In(TeO3)Br (No. 14) | r2SCAN+rVV10 | elastic shear modulus: 27.5 GPa | Young's modulus E: 67.8 GPa | Poisson's ratio σ: 0.23 | density: 5.95 g/cm³ | bulk modulus under hydrostatic loading: 37.9 GPa | A_U: 2.4
Sr2ScRh4Sb3 (P-4m2) | r2SCAN meta-GGA | elastic shear modulus: 36.8 GPa | Young's modulus E: 98.6 GPa | Poisson's ratio σ: 0.34 | density: 7.63 g/cm³ | bulk modulus under hydrostatic loading: 103 GPa | A_U: 0.17
MgAuGa (P-62m) | r2SCAN meta-GGA | elastic shear modulus: 36 GPa | Young's modulus E: 95 GPa
YV2Al4 (No. 139) | r2SCAN meta-GGA | elastic shear modulus: 82.6 GPa | Young's modulus E: 195 GPa | Poisson's ratio σ: 0.18 | density: 4.14 g/cm³ | bulk modulus under hydrostatic loading: 102 GPa | A_U: 0.21